Task: estimate the r2SCAN result for V5CrRu6 (No. 65).
Answer: ΔE_hull 27 meV atom⁻¹, cohesive energy Ec 5.65 eV/atom, DOS at the Fermi level 0.83 per eV per atom, unenhanced Sommerfeld coefficient γ 23.5 mJ/(mol K²) and calculated density 9.40 g/cc

Q: What does r2SCAN give for PtAu2Sn2Sb2 (No. 12)?
A: The ΔE_hull is 77 meV atom⁻¹, the cohesive energy Ec is 3.67 eV/atom, the DOS at the Fermi level is 0.44 per eV per atom, the unenhanced Sommerfeld coefficient γ is 7.28 mJ/(mol K²), the calculated density is 10.88 g/cc and the spin-orbit-corrected formation energy per atom is -0.222 eV/atom.

Q: What does r2SCAN give for Zr4IrAg (P4/mmm)?
A: The ΔE_hull is 56 meV atom⁻¹, the cohesive energy Ec is 5.83 eV/atom, the DOS at the Fermi level is 0.62 per eV per atom, the unenhanced Sommerfeld coefficient γ is 8.70 mJ/(mol K²), the calculated density is 9.01 g/cc and the spin-orbit-corrected formation energy per atom is -0.371 eV/atom.

Task: estimate the r2SCAN result for LaNi5P2 (Immm).
Answer: ΔE_hull 23 meV atom⁻¹, cohesive energy Ec 4.95 eV/atom, DOS at the Fermi level 0.71 per eV per atom, unenhanced Sommerfeld coefficient γ 13.44 mJ/(mol K²) and calculated density 7.59 g/cc

Task: estimate the r2SCAN result for Y5Ni6 (Cmmm).
Answer: ΔE_hull 7 meV atom⁻¹, cohesive energy Ec 4.78 eV/atom, DOS at the Fermi level 0.71 per eV per atom, unenhanced Sommerfeld coefficient γ 18.4 mJ/(mol K²) and calculated density 6.24 g/cc

Q: What does r2SCAN give for MgHfAs2 (No. 166)?
A: The ΔE_hull is 0.0 meV atom⁻¹, the cohesive energy Ec is 4.39 eV/atom, the DOS at the Fermi level is 0.15 per eV per atom, the unenhanced Sommerfeld coefficient γ is 1.40 mJ/(mol K²), the calculated density is 7.13 g/cc and the spin-orbit-corrected formation energy per atom is -0.932 eV/atom.

Q: What does r2SCAN give for Y3PtAl3 (No. 12)?
A: The ΔE_hull is 35 meV atom⁻¹, the cohesive energy Ec is 4.89 eV/atom, the DOS at the Fermi level is 0.56 per eV per atom, the unenhanced Sommerfeld coefficient γ is 9.24 mJ/(mol K²), the calculated density is 5.56 g/cc and the spin-orbit-corrected formation energy per atom is -0.768 eV/atom.

Task: estimate the r2SCAN+rVV10 result for Ta2PtSe4S2 (No. 12).
Answer: ΔE_hull 14 meV atom⁻¹, cohesive energy Ec 5.27 eV/atom, DOS at the Fermi level 0.15 per eV per atom, unenhanced Sommerfeld coefficient γ 3.15 mJ/(mol K²), calculated density 8.03 g/cc and spin-orbit-corrected formation energy per atom -0.845 eV/atom

Q: What does r2SCAN+rVV10 give for Ta2NbMoTe8 (No. 44)?
A: The ΔE_hull is 24 meV atom⁻¹, the cohesive energy Ec is 4.53 eV/atom, the DOS at the Fermi level is 0.21 per eV per atom, the unenhanced Sommerfeld coefficient γ is 6.0 mJ/(mol K²), the calculated density is 8.04 g/cc and the spin-orbit-corrected formation energy per atom is -0.400 eV/atom.

Q: What does r2SCAN give for CaZr2Ir2 (No. 139)?
A: The ΔE_hull is 2 meV atom⁻¹, the cohesive energy Ec is 6.32 eV/atom, the DOS at the Fermi level is 0.70 per eV per atom, the unenhanced Sommerfeld coefficient γ is 8.30 mJ/(mol K²), the calculated density is 8.99 g/cc and the spin-orbit-corrected formation energy per atom is -0.771 eV/atom.

Q: What does r2SCAN give for LaCu2GaAl (No. 119)?
A: The ΔE_hull is 64 meV atom⁻¹, the cohesive energy Ec is 4.06 eV/atom, the DOS at the Fermi level is 0.54 per eV per atom, the unenhanced Sommerfeld coefficient γ is 6.35 mJ/(mol K²) and the calculated density is 6.53 g/cc.

Task: estimate the r2SCAN+rVV10 result for BiNi2Te3 (No. 12).
Answer: ΔE_hull 0.0 meV atom⁻¹, cohesive energy Ec 3.54 eV/atom, DOS at the Fermi level 0.35 per eV per atom, unenhanced Sommerfeld coefficient γ 4.98 mJ/(mol K²), calculated density 8.38 g/cc and spin-orbit-corrected formation energy per atom -0.216 eV/atom

Task: estimate the r2SCAN result for ZrGa2 (No. 141).
Answer: ΔE_hull 30 meV atom⁻¹, cohesive energy Ec 4.40 eV/atom, DOS at the Fermi level 0.33 per eV per atom, unenhanced Sommerfeld coefficient γ 2.37 mJ/(mol K²) and calculated density 7.22 g/cc

Q: What does r2SCAN give for Ag2SeS (No. 8)?
A: The ΔE_hull is 55 meV atom⁻¹, the cohesive energy Ec is 2.86 eV/atom, the DOS at the Fermi level is 0.30 per eV per atom, the unenhanced Sommerfeld coefficient γ is 2.88 mJ/(mol K²) and the calculated density is 6.55 g/cc.

Task: estimate the r2SCAN result for YSc2AlC (No. 123).
Answer: ΔE_hull 25 meV atom⁻¹, cohesive energy Ec 5.29 eV/atom, DOS at the Fermi level 0.13 per eV per atom, unenhanced Sommerfeld coefficient γ 1.55 mJ/(mol K²) and calculated density 3.62 g/cc

Task: estimate the r2SCAN result for PaPuS4 (No. 123).
Answer: ΔE_hull 0.0 meV atom⁻¹, cohesive energy Ec 5.55 eV/atom, DOS at the Fermi level 0.13 per eV per atom, unenhanced Sommerfeld coefficient γ 1.86 mJ/(mol K²), calculated density 7.25 g/cc and spin-orbit-corrected formation energy per atom -1.974 eV/atom